According to r²SCAN + spin-orbit coupling, antiperovskite Ca3BiN (Pm-3m) (remark: The undoped crystal's own electrons and holes change the coefficient by 10 μV/K or more up to 10¹⁸ per cm³ at 600 K and up to 10¹⁹ at 900 K, and the second set's often at heavier doping and lower temperature too. Those values hang on the gap, and on giving electrons and holes the same relaxation time. r2SCAN usually makes a gap too narrow. HSE06 gives these bands a gap of 0.63 eV) has an intrinsic Seebeck coefficient at 300 K with DOS scattering of 502 μV K⁻¹, an intrinsic Seebeck coefficient at 600 K with DOS scattering of 274 μV K⁻¹ and an intrinsic Seebeck coefficient at 900 K with DOS scattering of 189 μV K⁻¹. According to r²SCAN + spin-orbit coupling, CaYBiSe4 (P2/m, monoclinic) has an intrinsic Seebeck coefficient at 600 K with DOS scattering of -244 μV K⁻¹ and an intrinsic Seebeck coefficient at 900 K with DOS scattering of -438 μV K⁻¹. At the HSE06 + spin-orbit coupling level, BiSe2 (bismuth diselenide) (C2/m, monoclinic) shows an intrinsic Seebeck coefficient at 600 K with DOS scattering of -378 μV K⁻¹ and an intrinsic Seebeck coefficient at 900 K with DOS scattering of -210 μV K⁻¹. According to r²SCAN + spin-orbit coupling, LaZnPO (P4/nmm) (remark: The undoped crystal's own electrons and holes change the coefficient by 10 μV/K or more up to 10¹⁸ per cm³ at 900 K, and the second set's often at heavier doping and lower temperature too. Those values hang on the gap, and on giving electrons and holes the same relaxation time. r2SCAN usually makes a gap too narrow. HSE06 gives these bands a gap of 1.40 eV) has an intrinsic Seebeck coefficient at 600 K with DOS scattering of -725 μV K⁻¹ and an intrinsic Seebeck coefficient at 900 K with DOS scattering of -497 μV K⁻¹. According to r²SCAN + spin-orbit coupling, As2Se2S (R-3m, rhombohedral) (remark: The undoped crystal's own electrons and holes change the coefficient by 10 μV/K or more up to 10¹⁸ per cm³ at 600 K and up to 10¹⁹ at 900 K, and the second set's often at heavier doping and lower temperature too. Those values hang on the gap, and on giving electrons and holes the same relaxation time. r2SCAN usually makes a gap too narrow. HSE06 gives these bands a gap of 0.80 eV) has an intrinsic Seebeck coefficient at 300 K with DOS scattering of -861 μV K⁻¹, an intrinsic Seebeck coefficient at 600 K with DOS scattering of -435 μV K⁻¹ and an intrinsic Seebeck coefficient at 900 K with DOS scattering of -284 μV K⁻¹. According to HSE06 + spin-orbit coupling, BaYCuTeSe2 (Cmcm) has an intrinsic Seebeck coefficient at 900 K with DOS scattering of -106 μV K⁻¹. According to HSE06 + spin-orbit coupling, YAg3Se3 (R-3, rhombohedral) has an intrinsic Seebeck coefficient at 900 K with DOS scattering of -831 μV K⁻¹. According to r²SCAN + spin-orbit coupling, ZnAl4As4Se (R3m) has an intrinsic Seebeck coefficient at 900 K with DOS scattering of -492 μV K⁻¹. According to r²SCAN + spin-orbit coupling, Ba2GeAs2 (P21/c, monoclinic) (remark: The undoped crystal's own electrons and holes change the coefficient by 10 μV/K or more up to 10¹⁸ per cm³ at 600 K and up to 10¹⁹ at 900 K, and the second set's often at heavier doping and lower temperature too. Those values, of which some even have their sign reversed, hang on the gap, and on giving electrons and holes the same relaxation time. r2SCAN usually makes a gap too narrow. HSE06 gives these bands a gap of 0.91 eV) has an intrinsic Seebeck coefficient at 600 K with DOS scattering of -29 μV K⁻¹ and an intrinsic Seebeck coefficient at 900 K with DOS scattering of -133 μV K⁻¹. According to r²SCAN + spin-orbit coupling, Rb2Sn2O3 (R-3m, rhombohedral) has an intrinsic Seebeck coefficient at 600 K with DOS scattering of 614 μV K⁻¹ and an intrinsic Seebeck coefficient at 900 K with DOS scattering of 458 μV K⁻¹. At the r²SCAN + spin-orbit coupling level, Sr2CaP2 (Cmc21, orthorhombic) shows an intrinsic Seebeck coefficient at 900 K with DOS scattering of -830 μV K⁻¹. According to r²SCAN + spin-orbit coupling, AlSnSe (R-3m, rhombohedral) (remark: The undoped crystal's own electrons and holes change the coefficient by 10 μV/K or more up to 10²⁰ per cm³ at 300 K, up to 10²⁰ at 600 K and up to 10²¹ at 900 K, and the second set's often at heavier doping and lower temperature too. Those values, of which some even have their sign reversed, hang on the overlap, and on giving electrons and holes the same relaxation time. r2SCAN can close a real gap. HSE06 gives these bands no gap) has an intrinsic Seebeck coefficient at 300 K with DOS scattering of 35 μV K⁻¹, an intrinsic Seebeck coefficient at 600 K with DOS scattering of 42 μV K⁻¹ and an intrinsic Seebeck coefficient at 900 K with DOS scattering of 46 μV K⁻¹.